First-principles data

Crystal  Symmetry  Theory  Remark  Result
monoclinic Ge2Hg2P3Sb  C2, #5  r2SCAN  doubtful  average of the 4 shortest interatomic distances from the Hg site 2.621 angstrom
CaNi3P2  C2/m  r2SCAN  -  unscreened Drude plasma energy 3.11 eV; lowest unscreened intraband plasma energy over electric-field directions 2.62 eV; lowest plasmon energy ħω_pl 17.84 eV; Q_LSP (−ε′/ε″) at 633 nm 0.18; solar absorptivity of the opaque material 44 %; luminous transmittance of a 10 nm thick film 38 %